| Crystal | Method | Remark | Total thermal conductivity (600 K) [W/(m K)] |
|---|---|---|---|
| a-Zr-Ir-Cu-Ta (26 at.% Ir, 21 at.% Cu and 17 at.% Ta, balance Zr) | r2SCAN | a learned potential made the glass; this method failed its lab check | 8.94 |